{"formula": "triclinic Zr7O11N2", "sg": "No. 1", "case": "chlorine incorporated on the nitrogen sublattice", "xc": "the study of a defect in HSE06 (with r2SCAN's lattice and size correction)", "HSE06 donor ionization energy [eV]": 1.06, "HSE06-calculated depth ΔE of the deepest defect level from the closer of Ec and Ev [eV]": 1.06}
{"formula": "tetragonal MgBeTe2", "sg": "No. 122", "case": "antimony incorporated on the magnesium sublattice", "xc": "the study of a defect in HSE06 (with r2SCAN+rVV10's lattice and size correction)", "HSE06 donor ionization energy [eV]": 1.33, "defect acceptor charge transition level (CTL) relative to EV from the HSE06 hybrid functional [eV]": 1.85, "HSE06-calculated depth ΔE of the deepest defect level from the closer of Ec and Ev [eV]": 1.33}
{"formula": "B8 MgTe", "case": "thallium incorporated on the magnesium sublattice", "xc": "the study of a defect in HSE06 (in r2SCAN+rVV10's lattice)", "HSE06 donor ionization energy [eV]": 1.06, "defect acceptor charge transition level (CTL) relative to EV from the HSE06 hybrid functional [eV]": 0.65, "HSE06-calculated depth ΔE of the deepest defect level from the closer of Ec and Ev [eV]": 0.65}
{"formula": "tetragonal AgZn2AlTe4", "sg": "No. 82", "case": "hydrogen at an interstitial site", "xc": "the study of a defect in HSE06 (with r2SCAN's lattice and size correction)", "HSE06 donor ionization energy [eV]": 0.88, "defect acceptor charge transition level (CTL) relative to EV from the HSE06 hybrid functional [eV]": 0.99, "HSE06-calculated depth ΔE of the deepest defect level from the closer of Ec and Ev [eV]": 0.88, "H⁺ interstitial formation energy at the valence band edge with respect to gas-phase H2 (HSE06 hybrid functional) [eV]": 1.07}
{"formula": "monoclinic Cu2Al2Se3S", "sg": "No. 5", "case": "chromium incorporated on the aluminum sublattice", "xc": "the study of a defect in HSE06 (with r2SCAN's lattice and size correction)", "HSE06 donor ionization energy [eV]": 2.43, "defect acceptor charge transition level (CTL) relative to EV from the HSE06 hybrid functional [eV]": 0.86, "HSE06-calculated depth ΔE of the deepest defect level from the closer of Ec and Ev [eV]": 0.86}
{"formula": "orthorhombic Na4NbAlAs4", "sg": "No. 23", "case": "hydrogen at an interstitial site", "xc": "the study of a defect in HSE06 (with r2SCAN's lattice and size correction)", "HSE06 donor ionization energy [eV]": 0.44, "defect acceptor charge transition level (CTL) relative to EV from the HSE06 hybrid functional [eV]": 0.75, "HSE06-calculated depth ΔE of the deepest defect level from the closer of Ec and Ev [eV]": 0.44, "H⁺ interstitial formation energy at the valence band edge with respect to gas-phase H2 (HSE06 hybrid functional) [eV]": 0.81}
{"formula": "monoclinic Zn3TeS2", "sg": "No. 9", "case": "cobalt at an interstitial site", "xc": "the study of a defect in HSE06 (with r2SCAN's lattice and size correction)", "HSE06 donor ionization energy [eV]": 0.30, "HSE06-calculated depth ΔE of the deepest defect level from the closer of Ec and Ev [eV]": 0.51}